| crystal | space group | system | theory | remark | result | measured |
|---|---|---|---|---|---|---|
| C15 Cr2Ti | - | substitutional Mn impurity at the Ti site, site fraction 1/8 | r2SCAN | - | near-Fermi-level density of states (DOS, window half-width ≈ 0.4 eV) 0.702 states/eV per atom; spin polarisation near the Fermi level 19.40 %; total spin magnetic moment of the cell 2.409 μ_B; largest local magnetic moment (spin contribution) 3.430 μ_B | - |
| magnesium sulfate | Pnma, orthorhombic | evaluated at temperature T = 600 K | r2SCAN | - | percentage ratio of third-order to harmonic forces under classical thermal sampling 17; Γ_4ph as a percentage of Γ_total for heat-carrying phonons 18; percentage contribution of tunneling to thermal conductivity 16 | - |
| NdBO3 | Pnma | - | r2SCAN | - | ω_LO,max 1412 cm-1 | - |
| MgO | Fm-3m | Hf on Mg's site | HSE06 | - | (+1/+2) defect level above the top of the valence band 5.57 eV; (+1/+2) defect level below the bottom of the conduction band 0.98 eV; (0/+1) defect level above the top of the valence band 6.40 eV; (0/+1) defect level below the bottom of the conduction band 0.14 eV | - |
| MoSe4Ta | P-6m2, hexagonal | - | r2SCAN+rVV10 | - | volume per atom 22 Å³/atom | - |
| rhombohedral LaGaO3 | R-3c | Mg on Ga's site | r2SCAN with HSE06 band edges | - | (-1/0) defect level above the top of the valence band 0.62 eV; (-1/0) defect level below the bottom of the conduction band 4.85 eV | - |
| NbSb2Sn2Ti | P4mm, tetragonal | - | r2SCAN | - | unscreened plasma energy of the conduction electrons 2.62 eV; minimum unscreened plasma energy over polarizations 1.41 eV; lowest plasmon frequency 16.64 eV; solar energy absorption of an opaque layer 49 %; luminous transmittance of a 10 nm thick film 17 %; width of the hyperbolic frequency range 0.00 eV | - |
| CrFeO6Te | P42nm, tetragonal | - | r2SCAN+U | - | vibrational free energy F_vib at T = 50 K 77 meV per atom; vibrational free energy F_vib at T = 100 K 76 meV per atom; vibrational free energy F_vib at T = 200 K 70 meV per atom; vibrational free energy F_vib at T = 298 K 58 meV per atom; vibrational free energy F_vib at T = 600 K -15 meV per atom; vibrational free energy F_vib at T = 1000 K -164 meV per atom | - |
| Pb2Se4SnZn | P2/m, monoclinic | - | PET-OMAD-S (machine-learned potential) | - | E_f -0.4 eV atom⁻¹ | - |
| AlAs3In3Sb | Pm, monoclinic | - | SOGGA | - | modulus of rigidity (Hill average) 25.85 GPa; aggregate Young's modulus Y (VRH) 67.26 GPa; Poisson's ratio ν_H in the Hill approximation 0.301; empirically estimated Vickers hardness 3.903 GPa; longitudinal wave velocity of the polycrystalline aggregate 4.135 km/s; polycrystalline shear wave velocity 2.206 km/s | - |
| Co5NaS8 | C2/m, monoclinic | - | r2SCAN | - | main component V_zz of the EFG tensor at Na -0.73 ×10²¹ V/m²; EFG asymmetry parameter η at the Na site 0.57; magnitude of the Na quadrupole coupling constant 1.84 MHz; Na NQR frequency ν_NQR (highest line) 0.969 MHz | - |
| InScSe3 | Cmc21, orthorhombic | - | r2SCAN+rVV10 | - | E_exfol 15.7 meV/Å²; E_exfol/atom 42 meV per atom; interlayer binding energy for an energetically more favourable stacking 17.1 meV/Å²; monolayer E_vac − E_VBM 6.56 eV | - |
| Mg2BN2Cl | Pbca | - | r2SCAN | - | magnitude of the Cl quadrupole coupling constant 5.21 MHz; Cl NQR frequency ν_NQR (highest line) 2.92 MHz | - |
| Tl4Br3F2 | C2/m | - | r2SCAN+rVV10 | - | volume per atom 28 Å³/atom | - |
| titanium disilicide | Pnma, orthorhombic | - | r2SCAN | - | ε″ (interband, 0.5 eV) 51; ε″ (interband, 0.75 eV) 43; ε″ (interband, 1 eV) 38; ε″ (interband, 1.25 eV) 35; ε″ (interband, 1.5 eV) 31; ε″ (interband, 2 eV) 26 | - |
| SrAgSF | P4/nmm | S on F's site, in the growth that favours it most | r2SCAN with HSE06 band edges | further charges may be stable; The perfect crystal gains by a distortion that a defect or a carrier set off in another calculation, so it is probably unstable at 0 K, and these numbers are for the undistorted form | formation energy (E_F = E_g/2) 2.44 eV | - |
| TeS (S content 37.3%) | P3121, trigonal | randomly substituted solid solution | HSE06 | - | theoretical SOC-corrected band gap 1.21 eV | - |
| Hf2La2O5Se2 | I4/mmm, tetragonal | evaluated at temperature T = 600 K | r2SCAN | - | phonon thermal conductivity in the a direction inside one 100 nm grain 3.9 W m⁻¹ K⁻¹; lattice thermal conductivity along the b axis within a single 100 nm grain 3.9 W m⁻¹ K⁻¹; phonon thermal conductivity in the c direction inside one 100 nm grain 1.1 W m⁻¹ K⁻¹ | - |
| cobalt gallate | Imma, orthorhombic | - | r2SCAN+U shifted to the HSE06 gap | - | long-wavelength limit of the optical refractive index n_∞ 1.95; electronic contribution to the dielectric constant 3.80; 589 nm refractive index 1.99; zero-frequency electronic birefringence Δn(0) 0.020; birefringence Δn at 589 nm 0.024; direct absorption edge (α = 1 μm⁻¹) 3.91 eV | CoGa2O4 (spinel, Fd-3m): refractive index = 1.98 (single crystal, at 800 nm, ellipsometry) |
| BaTiIrO6 | P312 | - | HSE06 | - | theoretical smallest direct gap 2.04 eV | - |
| I2LaO2U | P4mm, tetragonal | - | r2SCAN+rVV10 | - | volume per atom 26 Å³/atom | - |
| AsBr6KRb2 | Fm-3m, cubic | - | r2SCAN+rVV10 shifted to the HSE06 gap | - | direct absorption edge (α = 10 μm⁻¹) 3.86 eV; direct contribution to the absorption coefficient at 589 nm 0.00 per μm; ideal PCE at 0.5 μm absorber thickness (direct transitions only) 0.6 % | - |
| Ag4Cl8I | C2/m, monoclinic | - | HSE06 | - | theoretical band-gap energy 0.0 eV | - |
| BaSnO3(100)/CuGaTe2(110) stack, fit 2 | - | - | r2SCAN+rVV10 with HSE06 band edges | - | barrier height for holes going from BaSnO3 to CuGaTe2 -2.58 eV; barrier height for electrons going from CuGaTe2 to BaSnO3 -1.19 eV | - |